Simulation summary

At the DFT-r2SCAN level, Al1 Li1 Ti2 Zn2 [P4/mmm] shows a density ρ of 4.76 g/cm³, an energy above the convex hull of competing phases of 30 meV per atom, an energy of cohesion of 3.19 eV/atom and a density of states at the Fermi level of 0.36 per eV per atom. At the r2SCAN+rVV10 level, Br1 I2 La1 [P1̄] shows a density ρ of 5.37 g/cm³, an energy above the convex hull of competing phases of 27 meV per atom and an energy of cohesion of 4.08 eV/atom. At the r2SCAN+rVV10 level, yttrium chloride [P6₃/mmc] shows a density ρ of 2.56 g/cm³, an energy above the convex hull of competing phases of 117 meV per atom and an energy of cohesion of 4.65 eV/atom. Experiment gives YCl3 (C2/m) a density of 2.67 g/cm³ and a cohesive energy of 4.64 eV per atom (heats of formation). According to DFT-r2SCAN, B1 Ba2 O6 Ta1 [Cc] has a density ρ of 6.25 g/cm³ and an energy of cohesion of 6.68 eV/atom. At the DFT-r2SCAN level, Co4 Cs1 I1 S4 [Cmmm] shows a density ρ of 4.57 g/cm³, an energy of cohesion of 3.89 eV/atom and a density of states at the Fermi level of 0.411 per eV per atom. At the DFT-r2SCAN level, C1 In7 Nb2 [R3m] shows a density ρ of 7.56 g/cm³, an energy of cohesion of 3.92 eV/atom and a density of states at the Fermi level of 0.36 per eV per atom. According to DFT-r2SCAN, As1 Li1 Rh1 [P6₃/mmc] has a density ρ of 7.25 g/cm³, an energy of cohesion of 3.83 eV/atom and a density of states at the Fermi level of 0.46 per eV per atom. At the DFT-r2SCAN level, PaHfPt4 [I4mm] shows a density ρ of 17.72 g/cm³, an energy of cohesion of 7.06 eV/atom and a density of states at the Fermi level of 0.332 per eV per atom. At the rev-vdW-DF2 level, Ta3SeI7 [P63mc] shows a density ρ of 7.42 g/cm³ and an energy above the convex hull of competing phases of -20 meV per atom. According to r2SCAN+U, Cs7 F11 Ni2 [Cmmm] has a density ρ of 4.84 g/cm³ and an energy above the convex hull of competing phases of 57 meV per atom. At the rev-vdW-DF2 level, pilsenite (Bi₄Te₃) [R3̄m] shows a density ρ of 8.34 g/cm³ and a density of states at the Fermi level of 0.05 per eV per atom. Measurements on Bi4Te3 (R-3m) find a density of 8.45 g/cm³ (pilsenite). According to r2SCAN+rVV10, CaHg2Pt3O6 [P-3m1] has a density ρ of 10.66 g/cm³, an energy above the convex hull of competing phases of 19 meV per atom, an energy of cohesion of 4.32 eV/atom and a density of states at the Fermi level of 0.02 per eV per atom. According to DFT-r2SCAN, Na2C2 [I4/mmm] has a density ρ of 1.53 g/cm³. As measured, Na2C2 (I41/acd) has a density of 1.575 g/cm³ (288 K). At the r2SCAN+rVV10 level, Hg2 Mo1 P2 S2 [P3m1] shows a density ρ of 7.03 g/cm³, an energy above the convex hull of competing phases of 32 meV per atom, an energy of cohesion of 3.36 eV/atom and a density of states at the Fermi level of 0.11 per eV per atom. At the DFT-r2SCAN level, Fe2AlB2 [Cmmm] shows a density ρ of 5.88 g/cm³, an energy above the convex hull of competing phases of -64 meV per atom, an energy of cohesion of 5.37 eV/atom and a density of states at the Fermi level of 0.13 per eV per atom. According to DFT-r2SCAN, Mn1 Na2 Ni1 O4 [Imma] has a density ρ of 4.72 g/cm³ and an energy of cohesion of 4.46 eV/atom. According to r2SCAN+U, Cs1 Fe1 O2 [Immm] has a density ρ of 4.30 g/cm³ and an energy above the convex hull of competing phases of 144 meV per atom. According to DFT-r2SCAN, Lu1 Mn1 N2 [I4̄2d] has a density ρ of 8.78 g/cm³, an energy above the convex hull of competing phases of 278 meV per atom and an energy of cohesion of 5.33 eV/atom. According to DFT-PBE, Ir7 Te1 Zr2 [I4/mmm] has a density ρ of 15.33 g/cm³, an energy above the convex hull of competing phases of 16 meV per atom, an energy of cohesion of 7.23 eV/atom and a density of states at the Fermi level of 0.71 per eV per atom. At the r2SCAN+rVV10 level, K2 N2 O8 Ti5 [C2/m] shows a density ρ of 3.80 g/cm³, an energy above the convex hull of competing phases of 32 meV per atom and an energy of cohesion of 6.27 eV/atom. At the DFT-r2SCAN level, Cu4 K4 Sb7 Sn5 [P3m1] (nonmagnetic calculation) shows a density ρ of 4.98 g/cm³, an energy of cohesion of 2.89 eV/atom and a density of states at the Fermi level of 0.189 per eV per atom. At the DFT-r2SCAN level, Ba2DyMoO6 [Fm-3m] shows a density ρ of 7.05 g/cm³, an energy above the convex hull of competing phases of -28 meV per atom and a density of states at the Fermi level of 0.29 per eV per atom. According to DFT-r2SCAN, Ir1 Li2 N1 [P3̄m1] has a density ρ of 7.02 g/cm³, an energy above the convex hull of competing phases of 2 meV per atom, an energy of cohesion of 4.11 eV/atom and a density of states at the Fermi level of 0.18 per eV per atom. According to DFT-r2SCAN, As1 Cu3 S3 [R3c] has a density ρ of 4.75 g/cm³ and an energy of cohesion of 3.57 eV/atom. When As1 Cu3 S3 (I-43m) is measured, the density is 4.5 g/cm³ (approximate).